Simulation summary

## BaCO3 in C2/c
r2SCAN meta-GGA results
cell volume V (40 atoms): 637.2 Å³

## Pb4MgSeS4 in C2/m
r2SCAN+rVV10 results
cell volume V (Z = 2): 502.2 Å³

## NiCr2S4 in C2/m
DFT (PBEsol) results
cell volume V: 202.7 Å³
number of atoms in the cell: 14

## TaNbO3Cl4 in P1
r2SCAN+D4 results
cell volume V: 199.2 Å³
number of formula units Z: 1
volume per atom: 22.13 Å³

## LaY2Al9 in R-3m
DFT-LDA results
cell volume V (hexagonal axes): 691.8 Å³
number of atoms in the cell: 36

## SrCu2S2 in I4/mmm
PET-MAD-S 1.6 (machine-learned potential) results
cell volume V: 177.9 Å³
number of formula units Z: 2

## GeO2 in P63/mmc
DFT (PBEsol) results
cell volume V: 250.1 Å³
number of formula units Z: 4

## NiCuAl in I4mm
MACE-MPA-0 (machine-learned potential) results
cell volume V: 72.42 Å³
number of formula units Z: 2

## WVC2 in P-6
HSE06 hybrid DFT results
cell volume V: 124.9 Å³
number of atoms in the cell: 12

## Li2CrO4 in R-3
r2SCAN meta-GGA results
cell volume V (hexagonal axes): 1569 Å³
number of atoms in the cell: 126

## Zr3TiN in P21/m
r2SCAN meta-GGA results
cell volume V: 181.4 Å³
number of formula units Z: 2

## CoFe2 in Cmmm
DFT-LDA results
cell volume V (12 atoms): 127.3 Å³

## ZnCdGaIn3O8 in R3m
MACE-MPA-0 (machine-learned potential) results
cell volume V (hexagonal axes): 555.5 Å³
number of formula units Z: 3

## Cu4Zn3 in Immm
r2SCAN meta-GGA results
cell volume V (14 atoms): 172.1 Å³

## HfMoN2 in P-6m2
DFT-LDA results
cell volume V (Z = 1): 41.11 Å³

## monoclinic Cr3Se4
DFT (PBE) results
cell volume V: 280.0 Å³
number of formula units Z: 2

## ZnSnSb2 in I-42d
PET-OMAD-S (machine-learned potential) results
cell volume V: 495.1 Å³
number of formula units Z: 4

## BaAl2ZrO6 in R32
r2SCAN meta-GGA results
cell volume V (hexagonal axes): 324.9 Å³
number of formula units Z: 3

## As2S9 in R-3c
r2SCAN+rVV10 results
cell volume V (hexagonal axes, 66 atoms): 1899 Å³

## Sr3AuN in Pm-3m
optB88-vdW results
cell volume V (5 atoms): 137.1 Å³

## ordered In0.8Al0.2As in Cm
MACE-MPA-0 (machine-learned potential) results
cell volume V: 565.6 Å³
number of atoms in the cell: 20

## Zr2Mo2C3 in R-3m
r2SCAN meta-GGA results
cell volume V (hexagonal axes): 267.1 Å³
number of formula units Z: 3

## Cs2TlGaF6 in Fm-3m
DFT (PBE) results
cell volume V: 815.6 Å³
number of formula units Z: 4
volume per atom: 20.39 Å³

## LiAgS in P42/ncm
DFT (PBEsol) results
cell volume V: 219.4 Å³
number of formula units Z: 4